First-principles data

1. Fe2P-type Pt2Ge (P-62m): r2SCAN formation energy per atom -0.4 eV per atom